DFT results

compound  symmetry  case  functional  remark  result
Rb2K2OI2  No. 139  F dopant on an O site  HSE06  further charges may be stable  transition level above valence band (+1/0) 2.30 eV; transition level below conduction band (+1/0) 0.14 eV
Be2Ge2AsP3  No. 5  Al dopant on a Be site  HSE06  -  transition level above valence band (+1/0) 1.44 eV; transition level below conduction band (+1/0) 0.04 eV
hexagonal perovskite Ba3MgSb2O9  -  Ba vacancy, site 4f at 1/3 2/3 0.09  HSE06  -  transition level above valence band (+2/-1) 0.47 eV; transition level below conduction band (+2/-1) 4.35 eV; transition level above valence band (-1/-2) 0.66 eV; transition level below conduction band (-1/-2) 4.16 eV
rutile tin dioxide  No. 136  complex formed by a Zn dopant on a Sn site and a Zn dopant on a Sn site  HSE06  Zn_Sn–Zn_Sn(-4) may not be converged  transition level above valence band (-3/-4) 2.73 eV; transition level below conduction band (-3/-4) 0.11 eV
benitoite-type BaSi4O9  -  C dopant on an O site, site 6k at 0.4 0.26 0.25  HSE06  further charges may be stable  transition level above valence band (+4/+2) 1.73 eV; transition level below conduction band (+4/+2) 4.46 eV; transition level above valence band (+2/0) 2.02 eV; transition level below conduction band (+2/0) 4.17 eV; transition level above valence band (0/-1) 2.93 eV; transition level below conduction band (0/-1) 3.26 eV
calcium orthogermanate (Ca2GeO4)  No. 62  Ge interstitial  DD-RSH-CAM  further charges may be stable  transition level above valence band (+4/+2) 3.63 eV; transition level below conduction band (+4/+2) 4.06 eV; transition level above valence band (+2/+1) 4.80 eV; transition level below conduction band (+2/+1) 2.89 eV; transition level above valence band (+1/0) 5.56 eV; transition level below conduction band (+1/0) 2.13 eV
Be2Ge2As3P  No. 5  Li dopant on a Be site  r2SCAN with HSE06 band edges  -  transition level above valence band (0/-1) 0.04 eV; transition level below conduction band (0/-1) 1.29 eV
Sr3AlAs3  No. 64  As-on-Al antisite  r2SCAN+rVV10 with HSE06 band edges  -  transition level above valence band (-1/-2) 1.35 eV; transition level below conduction band (-1/-2) 0.23 eV
Ge2As2Se5  No. 164  Se vacancy, site 2d at 1/3 2/3 0.41  DD-RSH-CAM  further charges may be stable; By its imaginary polar vibration the perfect crystal would distort at 0 K, and these numbers are for the undistorted form  transition level above valence band (+2/0) 0.31 eV; transition level below conduction band (+2/0) 0.31 eV
amorphous Si2N2O  -  In on Si's site, mean over sites  r²SCAN  the same calculation in HSE06 failed its lab check in oxides; a learned potential made the glass  transition level above valence band (0/-1) 0.31 eV; transition level above valence band (-1/-2) 3.62 eV
MgCd4Se5  I-4  Cd vacancy  r2SCAN+rVV10 with HSE06 band edges  -  transition level above valence band (-1/-2) 1.10 eV; transition level below conduction band (-1/-2) 0.84 eV
Ba2VN3  Cmce  Si on N's site, site 8f at 0 0.1 0.37  r2SCAN with HSE06 band edges  -  transition level above valence band (0/-1) 1.53 eV; transition level below conduction band (0/-1) 0.87 eV
SrAu2O4  No. 88  O vacancy  DD-RSH-CAM  -  transition level above valence band (0/-1) 2.87 eV; transition level below conduction band (0/-1) 1.34 eV; transition level above valence band (-1/-2) 3.67 eV; transition level below conduction band (-1/-2) 0.54 eV
Sr3ScP3  No. 14  Zr dopant on a Sc site  HSE06  -  transition level above valence band (+1/0) 1.72 eV; transition level below conduction band (+1/0) 0.63 eV
cubic indium(III) oxide  -  B dopant on an In site, site 24d at 0.28 0 0.25  HSE06  further charges may be stable  transition level above valence band (+2/0) 1.13 eV; transition level below conduction band (+2/0) 1.46 eV
InGa3N4  P-43m  C on N's site  r2SCAN with HSE06 band edges  -  transition level above valence band (0/-1) 1.25 eV; transition level below conduction band (0/-1) 0.89 eV
amorphous Sc40O60  -  C interstitial, mean over sites  HSE06  this method failed its lab check; a learned potential made the glass  transition level above valence band (-3/-4) 3.70 eV; transition level below conduction band (-3/-4) 1.79 eV; transition level above valence band (+4/+2) 2.97 eV; transition level below conduction band (+4/+2) 2.52 eV; transition level above valence band (+2/0) 3.62 eV; transition level below conduction band (+2/0) 1.87 eV
rhombohedral yttrium oxyfluoride  No. 166  O interstitial  HSE06  -  transition level above valence band (+2/0) 1.23 eV; transition level below conduction band (+2/0) 5.42 eV
RbHfF5  Cmce  Sr on Rb's site  HSE06  further charges may be stable  transition level above valence band (+1/0) 8.38 eV; transition level below conduction band (+1/0) 0.73 eV
Ca2PtSnO6  P21/c  Er on Ca's site  r2SCAN with HSE06 band edges  further charges may be stable; 4f levels left out  transition level above valence band (+1/0) 2.21 eV; transition level below conduction band (+1/0) 0.55 eV
half-Heusler TaPtGa  -  Ge dopant on a Ga site  HSE06  further charges may be stable  transition level above valence band (+1/0) 1.63 eV; transition level below conduction band (+1/0) 0.00 eV
SrMgB2O5  P21/c  B vacancy, site 4e at 0.18 0.09 0.43  r2SCAN with HSE06 band edges  -  transition level above valence band (-1/-2) 3.70 eV; transition level below conduction band (-1/-2) 2.92 eV; transition level above valence band (-2/-3) 3.80 eV; transition level below conduction band (-2/-3) 2.82 eV
BaAlF5  P21/c  interstitial H  r2SCAN with HSE06 band edges  -  transition level above valence band (+1/-1) 6.51 eV; transition level below conduction band (+1/-1) 3.16 eV
YAlTeO6  No. 163  F dopant on an O site  r2SCAN with HSE06 band edges  further charges may be stable  transition level above valence band (+1/-1) 3.77 eV; transition level below conduction band (+1/-1) 1.87 eV